Simulation summary

| Crystal | Symmetry | Method | Result |
|---|---|---|---|
| alpha-trimagnesium dibismuthide | P-3m1, #164 | r²SCAN+D4 | cell volume 137.8 Å³; number of atoms in the cell 5 |
| ZnTl2SnSb4 | I-42m | HSE06 | unit cell volume (16 atoms) 548.8 Å³ |
| La2Ni3PtSi3Ge | P-4m2 | r²SCAN+rVV10 | cell volume V 166.3 Å³; number of atoms in the cell 10; volume per atom 16.63 Å³ |
| rhombohedral bismuth triselenide | - | SCAN | unit cell volume (hexagonal axes, Z = 3) 445.2 Å³ |
| Mg₄PtSn | C2/c, #15 | r²SCAN | conventional cell volume (Z = 4) 525.1 Å³ |
| Hf2Sn | Cmmm | r²SCAN+rVV10 | conventional cell volume 255.1 Å³; number of formula units Z 4; volume per atom 21.26 Å³ |
| Mg3BN3 | P63/mmc | PBEsol | conventional cell volume (Z = 2) 173.6 Å³; volume per atom 12.40 Å³ |
| CrCuO₄Ti | P2₁/m, #11 | r²SCAN+U | cell volume 293.7 Å³; number of formula units Z 4 |